{"compound": "Cs2Eu(CO3)2", "space_group": "R-3m", "method": "DFT (r2SCAN)", "site moments (Eu) [μB]": 6.75}
{"compound": "MnCu5Sn2", "space_group": "P4/mmm", "method": "DFT (r2SCAN)", "site moments (Mn) [μB]": 3.85}
{"compound": "Rb2LiCeI6", "space_group": "Fm-3m", "method": "r2SCAN+U", "site moments (Ce) [μB]": 1.02}
{"compound": "K2BaPuF8", "space_group": "I-4m2", "method": "DFT (r2SCAN)", "site moments (Pu) [μB]": 3.61}
{"compound": "YFeCoSi2", "space_group": "I-4m2", "method": "DFT (r2SCAN)", "site moments (Fe) [μB]": 0.80, "site moments (Co) [μB]": -0.53}
{"compound": "Ce2PuO4Te", "space_group": "P4/mmm", "method": "r2SCAN+U", "site moments (Ce) [μB]": 0.79, "site moments (Pu) [μB]": 3.95, "site moments (O) [μB]": -0.03}
{"compound": "VFe4", "space_group": "P4_2/m", "method": "DFT (r2SCAN)", "site moments (V) [μB]": -1.72}
{"compound": "Cs2CdCrBr6", "space_group": "I4/mmm", "method": "r2SCAN+U+rVV10", "site moments (Cr) [μB]": 3.57}
{"compound": "cubic Laves phase PuCo2", "method": "DFT (r2SCAN)", "site moments (Pu) [μB]": 5.07, "site moments (Co) [μB]": -1.52}
{"compound": "Cs2KNpO4", "space_group": "P2/m", "method": "DFT (r2SCAN)", "site moments (Np) [μB]": 1.71}
{"compound": "C26H22MnN12", "space_group": "P-1", "method": "r2SCAN+rVV10", "site moments (Mn) [μB]": 4.17}
{"compound": "NiMn3O8", "space_group": "R-3m", "method": "r2SCAN+U+rVV10", "site moments (Ni) [μB]": 0.23, "site moments (Mn) [μB]": 2.68}